Calculated properties

Calculations on Ti2Pt3S5Se5 (P3m1) with rev-vdW-DF2 yield a unit cell volume (Z = 1) of 301.4 Å³ and a volume per atom of 20.09 Å³.